Q: What does r2SCAN give for the (10-11) Li2ZrF6 surface [P-31m] (F termination above F)?
A: The calculated surface electronic gap is 7.06 eV.

Q: What does r2SCAN+rVV10 give for the (112) LiNO3·3H2O surface [Cmcm] (O (out of NO3H) termination above H, NO2H (out of NO3H) and H)?
A: The calculated surface electronic gap is 3.69 eV.